First-principles data

| formula | symmetry | system | method | remark | result |
|---|---|---|---|---|---|
| SrGaAs | Pnma | - | r2SCAN+rVV10 | - | axial strain ε_a (%) at a volume strain of 1% 0.40; relative change in lattice constant b (%) for a volume expansion of 1% 0.29; axial strain ε_c (%) at a volume strain of 1% 0.31 |
| Ba2Mg6CuZn | Fm-3m | - | r2SCAN meta-GGA | - | principal EFG component V_zz at the Zn site 0.00 ×10²¹ V/m² |
| rubidium tetraselenotungstate | Pnma | - | r2SCAN+rVV10 shifted to the HSE06 gap | - | refractive index for 589 nm light polarised parallel to the a-axis 2.73; refractive index at 589 nm for light polarized along b 3.01; refractive index n in the crystallographic c direction at λ = 589 nm 2.91 |
| MgVO2 | R-3m | - | HSE06 hybrid DFT | - | calculated smallest valence-to-conduction band separation at the same k-point 3.53 eV |
| V4Cr3Ni | Pmmm | - | r2SCAN meta-GGA | - | elastic modulus c11 273 GPa; elastic modulus c12 91.4 GPa; elastic modulus c13 74.1 GPa; elastic modulus c22 260 GPa; elastic modulus c23 102 GPa; elastic modulus c33 248 GPa |
| GaAlTeO6 | P42nm | (100) surface, ending in 3 O over GaAlTe, from the bulk band edges | r2SCAN meta-GGA | - | surface electron affinity 6.16 eV |
| TiTaCAs | P-6m2 | - | r2SCAN meta-GGA | - | absorptive part of the interband relative permittivity at 3 eV 14; absorptive part of the interband relative permittivity at 5 eV 10 |
| Y2NBi | - | film, in (100) orientation,, thickness: approx. 11 Å, indexing: ordered cell, substitution: Lu for outermost Y | HSE06 hybrid DFT | doubtful: the k-points may have missed a band edge, or a crossing of bands | calculated bandgap energy 0.16 eV |